First-principles data

- O3-NaCoO2 (R-3m): r2SCAN+rVV10 energy of the next band above the CBM at the same k-point, relative to the CBM 0.88 eV, smallest energy separation to the next band among states near the valence band maximum 0.44 eV, minimum eigenvalue of the hole effective-mass tensor 4.47 mₑ, largest principal effective mass of holes 4.53 mₑ, abs(Ev↑ − Ev↓) 0.00 eV, vertical energy spacing from the valence band edge to the next band below 0.71 eV
- PbSc2Te4 (Pnma): r2SCAN+rVV10 energy of the next band above the CBM at the same k-point, relative to the CBM 0.00 eV, smallest energy separation to the next band among states near the valence band maximum 0.03 eV, minimum eigenvalue of the hole effective-mass tensor 0.33 mₑ, largest principal effective mass of holes 0.84 mₑ, abs(Ev↑ − Ev↓) 0.00 eV, vertical energy spacing from the valence band edge to the next band below 0.13 eV